Simulation summary

Calculations on K3NaAu2Sb2 in Pm with hybrid DFT (HSE06) (remark: doubtful: it includes the strain energy of another functional's geometry) yield a formation energy per atom of -0.5 eV/atom.
With r2SCAN, corrected for spin-orbit coupling, we obtain for Ba4NaO12Sb3 in Im-3m, cubic a formation energy per atom of -2.4 eV/atom.
With DFT (r2SCAN), we obtain for Cu6Zn2N in Fm-3m a formation energy per atom of 0.1 eV/atom.
Calculations on Cd4Co in I4/m, tetragonal with DFT (r2SCAN) yield a formation energy per atom of 0.2 eV/atom.
With LAK, we obtain for MoS4V in Pm, monoclinic (remark: doubtful: it includes the strain energy of another functional's geometry) a formation energy per atom of -0.9 eV/atom.
Calculations on ordered Hf0.75Zr0.25S2 in R-3m, rhombohedral with PET-OMAD-S+D3(BJ) (machine-learned potential) yield a formation energy per atom of -1.7 eV/atom.
Calculations on CdCl2O8 in P-3m1, trigonal with optB86b-vdW yield a formation energy per atom of -0.1 eV/atom.
With DFT (LDA), we obtain for GeMgS2 in R-3m, rhombohedral (remark: doubtful: it includes the strain energy of another functional's geometry) a formation energy per atom of -0.9 eV/atom.